First-principles data

Calculations on NiBi2 in C2/m, No. 12 (ε_[001] = +0.8%, uniaxial) with r2SCAN yield a longest distance from Bi to its first shell of neighbours of 2.957 Å and a mean transverse strain of -0.203 %.